{"compound": "Fe2NiGaN", "space_group": "P4/mmm", "method": "r²SCAN", "absorptive part ε2 of the interband dielectric function averaged from 800 to 2500 nm": 22}
{"compound": "Ag2VSe4", "space_group": "P-42m", "method": "r2SCAN+rVV10", "absorptive part ε2 of the interband dielectric function averaged from 800 to 2500 nm": 1.9}
{"compound": "orthorhombic Y2AgSi3", "space_group": "No. 44", "method": "r²SCAN", "absorptive part ε2 of the interband dielectric function averaged from 800 to 2500 nm": 24}
{"compound": "trigonal Ti5Mn4", "space_group": "No. 164", "method": "r²SCAN", "absorptive part ε2 of the interband dielectric function averaged from 800 to 2500 nm": 41}
{"compound": "orthorhombic SrNi", "space_group": "No. 63", "method": "r²SCAN", "absorptive part ε2 of the interband dielectric function averaged from 800 to 2500 nm": 20}
{"compound": "TaRhCu", "space_group": "Ama2", "method": "r²SCAN", "absorptive part ε2 of the interband dielectric function averaged from 800 to 2500 nm": 29}
{"compound": "orthorhombic TiRh6Zn5", "space_group": "No. 65", "method": "r²SCAN", "absorptive part ε2 of the interband dielectric function averaged from 800 to 2500 nm": 31}
{"compound": "tetragonal LiRh4In3", "space_group": "No. 139", "method": "r²SCAN", "absorptive part ε2 of the interband dielectric function averaged from 800 to 2500 nm": 19}
{"compound": "hexagonal Zr4AuGaC2", "space_group": "No. 187", "method": "r²SCAN", "absorptive part ε2 of the interband dielectric function averaged from 800 to 2500 nm": 33}
{"compound": "monoclinic Y6PdP2Se3", "space_group": "No. 12", "method": "r²SCAN", "absorptive part ε2 of the interband dielectric function averaged from 800 to 2500 nm": 21}
{"compound": "Pd8Zn2In", "space_group": "Immm", "method": "r²SCAN", "absorptive part ε2 of the interband dielectric function averaged from 800 to 2500 nm": 40}
{"compound": "tetragonal Ni4CuAl5", "space_group": "No. 123", "method": "r²SCAN", "absorptive part ε2 of the interband dielectric function averaged from 800 to 2500 nm": 11}
{"compound": "tetragonal Hf8RhCu3", "space_group": "No. 123", "method": "r²SCAN", "absorptive part ε2 of the interband dielectric function averaged from 800 to 2500 nm": 39}
{"compound": "LaW2Ge2C", "space_group": "P4/mmm", "method": "r²SCAN", "absorptive part ε2 of the interband dielectric function averaged from 800 to 2500 nm": 23}
{"compound": "monoclinic Mo2P3", "space_group": "No. 12", "method": "r²SCAN", "absorptive part ε2 of the interband dielectric function averaged from 800 to 2500 nm": 24}
{"compound": "monoclinic Hf2Pd3Au4", "space_group": "No. 12", "method": "r²SCAN", "absorptive part ε2 of the interband dielectric function averaged from 800 to 2500 nm": 28}
{"compound": "tetragonal AgAu14Al", "space_group": "No. 123", "method": "r²SCAN", "absorptive part ε2 of the interband dielectric function averaged from 800 to 2500 nm": 23}
{"compound": "La2RhAl3", "space_group": "P63/mmc", "method": "r²SCAN", "absorptive part ε2 of the interband dielectric function averaged from 800 to 2500 nm": 33}
{"compound": "Ca2NiCuSn4", "space_group": "Amm2", "method": "r²SCAN", "absorptive part ε2 of the interband dielectric function averaged from 800 to 2500 nm": 24}
{"compound": "orthorhombic Pt2ZrGa", "space_group": "No. 63", "method": "r²SCAN", "absorptive part ε2 of the interband dielectric function averaged from 800 to 2500 nm": 17}
{"compound": "BaZn2GaP", "space_group": "I4mm", "method": "r²SCAN", "absorptive part ε2 of the interband dielectric function averaged from 800 to 2500 nm": 18}
{"compound": "monoclinic Ca2Fe2C3", "space_group": "No. 12", "method": "r²SCAN", "absorptive part ε2 of the interband dielectric function averaged from 800 to 2500 nm": 16}
{"compound": "tetragonal TaMnPt2", "space_group": "No. 123", "method": "r²SCAN", "absorptive part ε2 of the interband dielectric function averaged from 800 to 2500 nm": 22}
{"compound": "Mn3GeN", "space_group": "I4/mcm", "method": "r²SCAN", "absorptive part ε2 of the interband dielectric function averaged from 800 to 2500 nm": 30}
{"compound": "trigonal BiAuTe", "space_group": "No. 156", "method": "r2SCAN+rVV10", "absorptive part ε2 of the interband dielectric function averaged from 800 to 2500 nm": 88}
{"compound": "tetragonal Ta4Nb4Tc", "space_group": "No. 139", "method": "r²SCAN", "absorptive part ε2 of the interband dielectric function averaged from 800 to 2500 nm": 38}
{"compound": "monoclinic HfZr3N", "space_group": "No. 8", "method": "r²SCAN", "absorptive part ε2 of the interband dielectric function averaged from 800 to 2500 nm": 36}
{"compound": "hexagonal ScFe6Sn6", "space_group": "No. 191", "method": "r²SCAN", "absorptive part ε2 of the interband dielectric function averaged from 800 to 2500 nm": 38}
{"compound": "tetragonal Fe2WSi", "space_group": "No. 123", "method": "r²SCAN", "absorptive part ε2 of the interband dielectric function averaged from 800 to 2500 nm": 39}
{"compound": "tetragonal Zr3Ru5B2", "space_group": "No. 127", "method": "r²SCAN", "absorptive part ε2 of the interband dielectric function averaged from 800 to 2500 nm": 27}
{"compound": "tetragonal Ca5Cu3", "space_group": "No. 123", "method": "r²SCAN", "absorptive part ε2 of the interband dielectric function averaged from 800 to 2500 nm": 17}
{"compound": "Nb2Rh4Zn3", "space_group": "C2/m", "method": "r²SCAN", "absorptive part ε2 of the interband dielectric function averaged from 800 to 2500 nm": 35}